When CsPbScTe₃ [P2₁/m] is calculated with r²SCAN+rVV10, the volume of the conventional unit cell (12 atoms) is 451.9 Å³. We ran DFT (r2SCAN) on Ca₂BiBr [C2/c] and found that its unit-cell volume is 1049 Å³ and its number of atoms in the cell is 32. We ran PET-MAD-S 1.6 (machine-learned potential) on Ti₃W [Pm3̄n] and found that its unit cell volume is 133.9 Å³, its number of formula units Z is 2 and its volume per atom is 16.74 Å³. When YMo₃O₆ [Ia3̄] is calculated with r²SCAN+U, the volume of the unit cell is 1043 Å³ and the number of formula units Z is 8. When Zr₅O₄ [I4/m] is calculated with DFT (r2SCAN), the unit cell volume (18 atoms) is 238.9 Å³. When L12 CrPd3 [Pm-3m] is calculated with DFT (r2SCAN), the volume of the unit cell is 59.07 Å³ and the number of atoms in the cell is 4. We ran r²SCAN+SOC on Sr2AuIn [Amm2] and found that its conventional cell volume is 260.3 Å³, its number of atoms in the cell is 8 and its volume per atom is 32.54 Å³. When zinc-blende CdS is calculated with SCAN, the volume of the unit cell (8 atoms) is 201.2 Å³. When VTi₂NbSi₈ [Amm2] is calculated with PET-OMAD-S (machine-learned potential), the unit cell volume is 331.5 Å³ and the number of formula units Z is 2. We ran r²SCAN+rVV10 on CsK₂AgO [P4/mmm] and found that its unit cell volume (5 atoms) is 161.4 Å³ and its volume per atom is 32.29 Å³. We ran DFT (PBE) on L12 YPd3 [Pm-3m] and found that its volume of the conventional unit cell (4 atoms) is 70.36 Å³. When Tl3W4O12 [Im-3m] is calculated with DFT (r2SCAN), the unit cell volume is 489.4 Å³ and the number of formula units Z is 2.